Computed values

| Crystal | Space group | Functional | VB spin splitting [meV] | Valence-band spin-splitting coefficient α [eV Å] | Conduction-band spin splitting Δ_c [meV] | Conduction-band spin-splitting coefficient α [eV Å] |
|---|---|---|---|---|---|---|
| As3 Ca5 F1 | I4/mcm, #140 | r2SCAN + SOC | 0.00 | 0.00 | 0.00 | 0.00 |
| Ac1 S4 Ta1 | I4₁/amd, #141 | r2SCAN + SOC | 0.00 | 0.00 | 0.00 | 0.00 |